First-principles data

According to DFT (r2SCAN), monoclinic LiSmP₄O₁₂ (C2/c) has a conduction-band effective mass 16° off the bc-plane normal of 0.53 mₑ, an electron mass parallel to the b-axis of 0.54 mₑ and an electron effective mass at 16° from the c axis of 0.58 mₑ.
According to r2SCAN+rVV10, trigonal BiCdI₂ (P-3m1) (temperature: 300) has a κL along c at 300 K (r2SCAN-BTE) of 0.25 W m⁻¹ K⁻¹.